Simulation summary

monoclinic AgPtF5 (space group C2/c) | HSE06+SOC | relaxation-time-normalized electrical conductivity of the undoped crystal along its most conductive axis at 900 K 0.00072 ×10¹⁸ per Ω m s | σ/τ (no doping, second principal direction, T = 900 K) 4.2e-05 ×10¹⁸ per Ω m s | electrical conductivity divided by relaxation time (undoped, third-best conducting axis, 900 K) 2.5e-05 ×10¹⁸ per Ω m s